## CaFe2P2 (space group I4/mmm)
r²SCAN results
total magnetic moment: 0.00 μB per formula unit

## monoclinic AgFe$_2$S$_3$ (space group P2$_1$/c)
HISS results
remark: other calculations of this phase find no net moment
total magnetic moment: 6.0 μB per formula unit

## pyrochlore Tb$_2$Ge$_2$O$_7$
r²SCAN results
remark: 4f moments left out
total magnetic moment: 0.00 μB per formula unit

## tetragonal Al$_4$Co$_2$Mn (space group P4/mmm)
GGA-PBEsol results
remark: not the ground state
total magnetic moment: 1.43 μB per formula unit